DFT results

revPBE+D3(BJ) run on Sb4As2PNF2 in Cm finished: cell volume V = 402.0 Å³, number of formula units Z = 2